DFT results

Q: What does r²SCAN+rVV10 give for 4H-CdI₂?
A: The unit cell volume (Z = 2) is 215.2 Å³.